Simulation summary

compound	symmetry	case	theory	remark	trapping energy [eV]
RbGe$_3$As$_3$	#62	hole self-trapping	r²SCAN+rVV10	no self-trapped carrier was found	0.00